{"formula": "MoFe2Pt3", "sg": "P4/mmm", "xc": "r²SCAN", "shear modulus [GPa]": 120, "Young's modulus E [GPa]": 308, "transverse contraction ratio": 0.28, "ρ_calc [g/cm3]": 15.3, "bulk modulus B [GPa]": 238, "A^U": 0.60}
{"formula": "Y4AlN3", "sg": "P63/mmc", "xc": "r²SCAN", "shear modulus [GPa]": 83, "Young's modulus E [GPa]": 202}
{"formula": "Rh2O3", "sg": "Pbcn", "xc": "r²SCAN", "shear modulus [GPa]": 124, "Young's modulus E [GPa]": 320, "transverse contraction ratio": 0.30, "ρ_calc [g/cm3]": 8.31, "bulk modulus B [GPa]": 262, "A^U": 0.19, "experiment": "density = 8.35 g/cm³ (high-pressure orthorhombic, X-ray density)"}
{"formula": "MgCrS2", "sg": "C2/c", "xc": "r²SCAN", "shear modulus [GPa]": 47, "Young's modulus E [GPa]": 116}
{"formula": "Ca4PdZn", "sg": "P4/mmm", "xc": "r²SCAN", "shear modulus [GPa]": 16.8, "Young's modulus E [GPa]": 42.4, "transverse contraction ratio": 0.26, "ρ_calc [g/cm3]": 3.15, "bulk modulus B [GPa]": 29.0, "A^U": 0.24}
{"formula": "Nb4CN4", "sg": "I4/m", "xc": "r²SCAN", "shear modulus [GPa]": 152, "Young's modulus E [GPa]": 382}
{"formula": "Co5Ir", "sg": "C2/m", "xc": "r²SCAN", "shear modulus [GPa]": 103, "Young's modulus E [GPa]": 267, "transverse contraction ratio": 0.29, "ρ_calc [g/cm3]": 11.6, "bulk modulus B [GPa]": 215, "A^U": 1.3}
{"formula": "Ba2Hf3O8", "sg": "C2/m", "xc": "r²SCAN", "shear modulus [GPa]": 42.3, "Young's modulus E [GPa]": 113, "transverse contraction ratio": 0.33, "ρ_calc [g/cm3]": 7.31, "bulk modulus B [GPa]": 109, "A^U": 1.1}
{"formula": "LiRu7Rh4", "sg": "P3m1", "xc": "PBEsol", "shear modulus [GPa]": 123, "Young's modulus E [GPa]": 316}
{"formula": "Ca2Pd6B", "sg": "Fm-3m", "xc": "r²SCAN", "shear modulus [GPa]": 48.3, "Young's modulus E [GPa]": 128, "transverse contraction ratio": 0.33, "ρ_calc [g/cm3]": 8.46, "bulk modulus B [GPa]": 125, "A^U": 0.13}
{"formula": "YIr2Si", "sg": "I41/amd", "xc": "r²SCAN", "shear modulus [GPa]": 73.0, "Young's modulus E [GPa]": 194, "transverse contraction ratio": 0.33, "ρ_calc [g/cm3]": 11.7, "bulk modulus B [GPa]": 188, "A^U": 0.29}
{"formula": "CdZn3Se4", "sg": "P-4m2", "xc": "r2SCAN+rVV10", "shear modulus [GPa]": 24.3, "Young's modulus E [GPa]": 64.8, "transverse contraction ratio": 0.33, "ρ_calc [g/cm3]": 5.44, "bulk modulus B [GPa]": 64.1, "A^U": 0.82}
{"formula": "ZnS", "sg": "R3m", "xc": "r²SCAN", "shear modulus [GPa]": 35.8, "Young's modulus E [GPa]": 93.1, "transverse contraction ratio": 0.30, "ρ_calc [g/cm3]": 4.13, "bulk modulus B [GPa]": 78.4, "A^U": 0.18, "experiment": "ZnS (cubic ZnS type, F-43m): bulk modulus = 76 GPa (mean cation polyhedral modulus, equals crystal's by symmetry); ZnS (cubic, F-43m): shear modulus = 33 GPa (polycrystal, 293 K, isotropic average from single-crystal data); ZnS (hexagonal, P63mc): density = 3980 kg/m³, or 3.98 g/cm³ (298 K); ZnS (phase not stated): Young's modulus = 74.5 GPa, Poisson's ratio = 0.29 (CVD)"}
{"formula": "Mg2NiAg", "sg": "P4/mmm", "xc": "r²SCAN", "shear modulus [GPa]": 37.6, "Young's modulus E [GPa]": 97.5, "transverse contraction ratio": 0.30, "ρ_calc [g/cm3]": 5.62, "bulk modulus B [GPa]": 80.2, "A^U": 2.6}
{"formula": "LaCrGeO5", "sg": "Pbam", "xc": "r2SCAN+U", "shear modulus [GPa]": 79.4, "Young's modulus E [GPa]": 208, "transverse contraction ratio": 0.31, "ρ_calc [g/cm3]": 5.96, "bulk modulus B [GPa]": 180, "A^U": 0.36}
{"formula": "HfZr2N3", "sg": "Immm", "xc": "r²SCAN", "shear modulus [GPa]": 162, "Young's modulus E [GPa]": 405, "transverse contraction ratio": 0.25, "ρ_calc [g/cm3]": 9.37, "bulk modulus B [GPa]": 269, "A^U": 0.39}
{"formula": "HfZr3Sb2", "sg": "P-4m2", "xc": "r²SCAN", "shear modulus [GPa]": 31.9, "Young's modulus E [GPa]": 87.7, "transverse contraction ratio": 0.37, "ρ_calc [g/cm3]": 8.57, "bulk modulus B [GPa]": 117, "A^U": 3.7}
{"formula": "Cs2Na2ThO4", "sg": "C2/m", "xc": "r²SCAN", "shear modulus [GPa]": 20.7, "Young's modulus E [GPa]": 53.1, "transverse contraction ratio": 0.29, "ρ_calc [g/cm3]": 5.39, "bulk modulus B [GPa]": 38.1, "A^U": 2.6}
{"formula": "BaCuMgF7", "sg": "P21/c", "xc": "r²SCAN", "shear modulus [GPa]": 34.8, "Young's modulus E [GPa]": 88.9, "transverse contraction ratio": 0.28, "ρ_calc [g/cm3]": 4.69, "bulk modulus B [GPa]": 66.3, "A^U": 0.47}
{"formula": "Li2CuP", "sg": "P63/mmc", "xc": "r²SCAN", "shear modulus [GPa]": 49.7, "Young's modulus E [GPa]": 119, "transverse contraction ratio": 0.19, "ρ_calc [g/cm3]": 3.37, "bulk modulus B [GPa]": 60.5, "A^U": 0.73}
{"formula": "FePdAl2", "sg": "Fm-3m", "xc": "r2SCAN+rVV10", "shear modulus [GPa]": 84, "Young's modulus E [GPa]": 210}
{"formula": "SrPd2Sn", "sg": "R-3m", "xc": "r²SCAN", "shear modulus [GPa]": 26.6, "Young's modulus E [GPa]": 69.8, "transverse contraction ratio": 0.31, "ρ_calc [g/cm3]": 7.24, "bulk modulus B [GPa]": 55.9, "A^U": 1.4}
{"formula": "CuCrP2S6", "sg": "P21/c", "xc": "r2SCAN+rVV10", "shear modulus [GPa]": 23, "Young's modulus E [GPa]": 57}
{"formula": "δ-K3AlF6", "xc": "r²SCAN", "shear modulus [GPa]": 13.8, "Young's modulus E [GPa]": 37.7, "transverse contraction ratio": 0.36, "ρ_calc [g/cm3]": 2.75, "bulk modulus B [GPa]": 46.2, "A^U": 9.4}